Calculated properties

Compound; Space group; System; Method; Remark; Result
C5H5AgClN3O3; P2_12_12, orthorhombic; -; r2SCAN+rVV10; -; "exfoliation energy without layer relaxation 25.8 meV/Å²; basal spacing of the crystal 6.53 Å; distance of closest approach between atoms of different layers 1.89 Å"
trigonal SnSe2(0001)/trigonal Ge2Sb2Te5(0001) interface; -; -; r2SCAN+rVV10; -; "ideal work of separation 0.26 J m⁻²; shortest interatomic distance across the interface 3.62 Å; potential step due to the interface dipole 0.48 eV"
ZnNa2K2As2; R-3m, rhombohedral; -; r2SCAN+rVV10 shifted to the HSE06 gap; -; "calculated E_onset − E_g 0.65 eV; optical absorption edge at 10 μm⁻¹ (direct transitions only) 2.78 eV; linear absorption coefficient (direct transitions, 589 nm) 3.4 per μm; ideal solar cell efficiency for a 0.5 μm thick absorber with direct absorption only 16.4 %"
AlLi3Rb2O4; Ibam, orthorhombic; -; r2SCAN meta-GGA; -; electron effective mass 0.45 m_e
Rb2IClF6; P1, triclinic; -; r2SCAN shifted to the HSE06 gap + spin-orbit coupling; -; "optical absorption edge at 1 μm⁻¹ (direct transitions only) 4.36 eV; calculated E_onset − E_g 0.03 eV; optical absorption edge at 10 μm⁻¹ (direct transitions only) 4.42 eV; linear absorption coefficient (direct transitions, 589 nm) 0.00 per μm; ideal solar cell efficiency for a 0.5 μm thick absorber with direct absorption only 0.0 %"
cubic YSb(100)/cubic TaC(100) interface; -; -; r2SCAN+rVV10; -; "ideal work of separation 1.20 J m⁻²; shortest interatomic distance across the interface 2.65 Å; work function difference (YSb minus TaC) 0.477 eV"
MoKF4; P-1, triclinic; -; r2SCAN+U; -; "electron effective mass at 5° from [110] 0.98 m_e; electron effective mass at 11° from [1−10] 1.4 m_e"
olivine-type magnesium thioaluminate; -; Al on the S site, Wyck. 4c, x/a = 0.07, y/b = 0.25, z/c = 0.77; r2SCAN with HSE06 band edges; further charges may be stable; number of singly occupied orbitals in the -3 charge state 0.00